| formula | space group | theory | field gradient Vzz (La) [×10²¹ V/m²] | field gradient Vzz (Rh) [×10²¹ V/m²] | field gradient's asymmetry (Rh) | field gradient Vzz (P) [×10²¹ V/m²] |
|---|---|---|---|---|---|---|
| La₂Rh₆P | No. 225 | DFT-r2SCAN | 0.00 | -3.40 | 0.00 | 0.00 |